Simulation summary

- hexagonal Au3GdO6 (P63mc): HSE06, on the structure from r²SCAN HSE06 electronic dielectric constant 5.33